Task: estimate the r2SCAN+rVV10 result for Y<sub>4</sub>C<sub>2</sub>Se (space group R-3m, no. 166).
Answer: resistivity times mean free path along worst axis 301 ×10⁻¹⁶ Ω m²

Q: What does r2SCAN give for ordered Sr<sub>0.5</sub>Ca<sub>0.5</sub>IrSi (space group P4mm, no. 99)?
A: The resistivity times mean free path along worst axis is 21.7 ×10⁻¹⁶ Ω m².